First-principles data

Crystal & Space group & Theory & Result \\
\hline
tetragonal TiGa$_3$ & P4/mmm & PBE & unit-cell volume (4 atoms) 69.34 Å³ \\
Pd5Bi2 & C2/m & r2SCAN & cell volume V 506.0 Å³; number of atoms in the cell 28 \\
CaGa2 & R-3m & PBEsol & unit cell volume (hexagonal axes, Z = 3) 215.3 Å³ \\
tetragonal In$_7$PSb$_6$ & I$\bar{4}$m2 & SOGGA11 & unit-cell volume 962.9 Å³; number of atoms in the cell 28; volume per atom 34.39 Å³ \\
sarabauite (CaSb$_{10}$O$_{10}$S$_6$) & - & HSE06 & cell volume V (108 atoms) 2247 Å³; volume per atom 20.81 Å³ \\
orthorhombic TlHg$_3$O$_2$ & Pmma & PBE+D3 & unit cell volume (12 atoms) 290.7 Å³; volume per atom 24.22 Å³ \\
trigonal Hf$_3$RhIr$_2$Bi$_3$ & P3m1 & r2SCAN+rVV10 & volume of the unit cell 194.9 Å³; number of formula units Z 1 \\
calcium ferrite-type CaAl2O4 & Pnma & r2SCAN+D3(BJ) & unit-cell volume 260.6 Å³; number of formula units Z 4 \\
cubic ScRuNiAl & F$\bar{4}$3m & r2SCAN & unit cell volume (Z = 4) 225.8 Å³ \\
tetragonal Sc$_2$Mg$_2$Hf & I4/mmm & r2SCAN & volume of the conventional unit cell 231.6 Å³; number of atoms in the cell 10; volume per atom 23.16 Å³ \\
TiTaRu2 & P4/mmm & PBEsol & volume of the unit cell (Z = 1) 59.15 Å³ \\
orthorhombic ordered Mg$_{0.5}$Cd$_{0.5}$S$_{0.75}$Se$_{0.25}$ & Amm2 & WC & unit cell volume 390.5 Å³; number of atoms in the cell 16; volume per atom 24.41 Å³ \\
rhombohedral NbS$_2$ & R$\bar{3}$m & r2SCAN+rVV10 & conventional cell volume (hexagonal axes) 179.7 Å³; number of formula units Z 3 \\
rhombohedral Ti$_2$Ru$_3$Bi$_2$ & R3m & PET-MAD-S 1.6 (machine-learned potential) & volume of the unit cell (hexagonal axes, 21 atoms) 374.5 Å³ \\
tetragonal Pt$_2$CdZn & P4/mmm & r2SCAN & volume of the conventional unit cell 62.20 Å³; number of formula units Z 1 \\
rhombohedral Sn$_8$Sb$_4$Br$_3$Cl & R$\bar{3}$m & LDA & unit cell volume (hexagonal axes) 1408 Å³; number of formula units Z 3 \\